DFT results

According to r2SCAN, LiScO2 [I41/amd] has a u_rms of Li along c at 298 K of 0.217 Å, a u_rms of Li perpendicular to c at 298 K of 0.102 Å, a u_rms of Sc along c at 298 K of 0.065 Å, a u_rms of Sc perpendicular to c at 298 K of 0.062 Å, a u_rms of O along c at 298 K of 0.084 Å and a u_rms of O perpendicular to c at 298 K of 0.072 Å.